Compound  Symmetry  Method  Field gradient Vzz (Sb) [×10²¹ V/m²]  Quadrupole coupling size (Sb) [MHz]  Highest NQR line (Sb) [MHz]
hexagonal Ti₅AuSb₃  P6₃/mcm  r²SCAN  4.46  58.5  17.5